- TbTc2Si2 (space group #139): r2SCAN (remark: 4f moments left out; the magnetic order is undecided) total magnetic moment 0.51 μB/formula unit
- Tl2VCl5Br (space group #107): vdW-DF2 (remark: another spin order may be lower) total magnetic moment 1.00 μB/formula unit
- MnCoPtNi (space group #47): PBE (remark: another spin order may be lower) total magnetic moment 4.47 μB/formula unit
- Sr2FeCuP2F2 (space group #49): r2SCAN total magnetic moment 0.00 μB/formula unit
- Hg2Cd2GeS6 (space group #9): r2SCAN+rVV10 total magnetic moment 0.00 μB/formula unit
- Pb2Zr11N10 (space group #164): r2SCAN total magnetic moment 0.00 μB/formula unit
- SrCoO2F (space group P21/c): r2SCAN+U total magnetic moment 0.00 μB/formula unit
- LiMnSe2 (space group Fd-3m): r2SCAN total magnetic moment 4.0 μB/formula unit
- Ba4Hf3RuO12 (space group P4/mmm): BEEF-vdW (remark: another spin order may be lower) total magnetic moment 2.17 μB/formula unit
- Li2AgAl (space group #216): PBE total magnetic moment 0.00 μB/formula unit
- MgB12H10 (space group Imma): r2SCAN total magnetic moment 0.00 μB/formula unit
- CoRh2Ir (space group #25): PBE (remark: another spin order may be lower) total magnetic moment 2.84 μB/formula unit